tetragonal PtSe [No. 131] by optB88-vdW → electronic density of states near the Fermi level (within about 0.4 eV) 0.390 states/eV per atom, ω_max(Γ) of the simulation cell 267.0 cm^-1
tetragonal MgHfZrPd [No. 99], Sc-for-Hf substitution, 1 of 8 replaced by DFT (PBEsol) → electronic density of states near the Fermi level (within about 0.4 eV) 0.595 states/eV per atom